When PbMgO<sub>3</sub> (R3c, no. 161) is calculated with r2SCAN meta-GGA, the phonon cut-off frequency ν<sub>max</sub> is 613 1/cm, the maximum longitudinal phonon frequency at the Gamma point is 613 1/cm, the average phonon frequency is 339 1/cm, the Debye temperature Θ<sub>D</sub> based on the mean phonon frequency ⟨ω⟩ is 650 K, the max. phononic bandgap width is 49 1/cm and the energy of zero-point lattice vibrations is 63.0 meV atom⁻¹.
We ran r²SCAN with HSE06 band edges on substitutional Fe on the Sn site (Fe<sub>Sn</sub>) in MgSn<sub>2</sub>O<sub>5</sub> (Cmcm, no. 63) (in the growth that favours it most) (remark: further charges may be stable) and found that its defect formation enthalpy with the Fermi energy at midgap is 1.16 eV.